Ca2Pt2AsP (Pmc21)
functional: DFT-r2SCAN
imaginary dielectric function ε_2 (interband only) at 3 eV: 11
imaginary dielectric function ε_2 (interband only) at 5 eV: 6.8

BaZnSnSb2 (Cmc21)
functional: DFT-HSE06
calculated band gap with SOC: 0.00 eV

cesium silver nickel chloride Cs3Ag2NiCl9 (#164)
functional: r2SCAN+U+rVV10
Bader partial charge averaged over Cs sites: 0.87 e
Bader partial charge averaged over Ag sites: 0.83 e
Bader partial charge averaged over Ni sites: 1.17 e
Bader partial charge averaged over Cl sites: -0.60 e

cobalt nickel silicide CoNi3Si8 (#221)
functional: DFT-r2SCAN
F_vib(50 K): 56 meV per atom
F_vib(100 K): 55 meV per atom
F_vib(200 K): 47 meV per atom
F_vib(298 K): 31 meV per atom
F_vib(600 K): -58 meV per atom
F_vib(1000 K): -232 meV per atom

quartz (silicon(IV) oxide) (#154), Na interstitial neighboring Mg incorporated on the Si sublattice
functional: DFT-HSE06
remark: the host may rearrange around Mg_Si–Na_i(+2); the host may rearrange around Mg_Si(+1); a lower state of Mg_Si(+1) may be missing
binding energy of the complex (energy released on pairing) for Mg_Si^+1 + Na_i^+1 -> (Mg_Si-Na_i)^+2: 0.43 eV

Hf5C4N (#71)
functional: GAM
atomic volume: 12.2 Å^3/atom

gadolinium rhodium telluride GdRhTe (#216), (110) face
functional: r2SCAN+rVV10
work function Φ: 3.28 eV

HfAu4 (I4/m), +1% uniaxial strain along [001], other dimensions held
functional: DFT-PBEsol
lowest zone-centre optic mode frequency (negative when imaginary): 76.38 cm⁻¹

Ca-Rh-Cu compound CaRhCu (#74)
functional: G0W0@r2SCAN
G0W0 electron lifetime at 2 eV: 6.3 fs
G0W0 electron inelastic mean free path at 2 eV: 3.2 nm
G0W0 electron inelastic mean free path at 5 eV: 0.84 nm
hot-hole lifetime at 2 eV (G0W0): 3.8 fs
G0W0 hole inelastic mean free path at 2 eV: 0.9 nm

lithium nickel cobalt oxide Li3Ni2CoO6 (#12)
functional: r2SCAN+U
maximum local spin magnetic moment μ_spin within a sphere: 0.99 μ_B

PuGeON (#59)
functional: DFT-r2SCAN
calculated band gap with SOC: 0.00 eV

lanthanum yttrium gallium nitride LaY2GaN (#123)
functional: DFT-r2SCAN
remark: metallic, and in good metals electrons carry most of the heat
B/G: 1.47
speed of sound (longitudinal): 5.28 km s⁻¹
shear wave velocity: 3.15 km s⁻¹
average elastic wave velocity v_m: 3.49 km s⁻¹
Debye temperature θ_D: 366 K
κ_min: 0.80 W m-1 K-1